Simulation summary

Compound  Space group  Case  Functional  Remark  Result
BaMgTe2O7  No. 40  oxygen-site sulfur, multiplicity 8, Wyckoff letter c, fractional position 0.01, 0.14, 0.69  r2SCAN with HSE06 band edges  further charges may be stable  0–0 transition energy for hole capture starting from charge state +1 2.05 eV
AuIn2Ga  No. 160  -  r2SCAN  -  ωp 7.48 eV; root mean square (RMS) electron velocity on the Fermi surface 12.1 ×10⁵ m/s; electrical resistivity times electron MFP 10.9 ×10⁻¹⁶ Ω m²; smallest principal plasma frequency 7.18 eV; max. plasma freq. 8.06 eV; figure of merit ρλ along the optimal transport axis 9.81 ×10⁻¹⁶ Ω m²
C17H17NO  No. 4  -  r2SCAN+rVV10  -  avg. Bader charge (C) 0.08 e; avg. Bader charge (H) 0.07 e; avg. Bader charge (O) -1.28 e; avg. Bader charge (N) -1.30 e
Pd15AlSn4  P4/mmm  -  r2SCAN  -  zz component of the Al electric-field-gradient tensor in its principal axis system -0.06 ×10²¹ V/m²; EFG asymmetry parameter η at the Al site 0.00; absolute value of eQV_zz/h at the aluminum nucleus 0.198 MHz; highest Al NQR frequency 0.059 MHz